DFT results

[PBEsol] PbAg2Se2 [#164]: absolute entropy at 298.15 K = 251.95 J/(mol K)
[PET-OMAD-S (machine-learned potential)] KLiTe [#194]: absolute entropy at 298.15 K = 120.27 J/(mol K)
[PET-OMAD-S (machine-learned potential)] TaNb2N3 [#155]: absolute entropy at 298.15 K = 98.88 J/(mol K)
[r2SCAN] CuGaSe2 [#84]: absolute entropy at 298.15 K = 161.24 J/(mol K)
[PBEsol] Na3As [#194]: absolute entropy at 298.15 K = 157.80 J/(mol K); vs lab value: standard entropy = 130 J/(mol K) (single crystal, 298.15 K)
[PBEsol] Al3PAsSb [P3m1]: absolute entropy at 298.15 K = 166.56 J/(mol K)
[PBEsol] SnHgS2 [#160]: absolute entropy at 298.15 K = 174.60 J/(mol K)
[r2SCAN] In3PAsSb [#156]: absolute entropy at 298.15 K = 229.50 J/(mol K)
[PBEsol] GaAlP2 [R3m]: absolute entropy at 298.15 K = 96.36 J/(mol K)
[r2SCAN] beta-BeO: absolute entropy at 298.15 K = 14.470 J/(mol K); vs lab value: BeO (hexagonal, P63mc): standard entropy = 3.37 cal/(mol K)
[r2SCAN] HfSH2 [#160]: absolute entropy at 298.15 K = 57.00 J/(mol K)
[PBEsol] Ba2NF [#166]: absolute entropy at 298.15 K = 156.68 J/(mol K)
[PET-OMAD-S (machine-learned potential)] Sr3S2Se [#164]: absolute entropy at 298.15 K = 220.98 J/(mol K)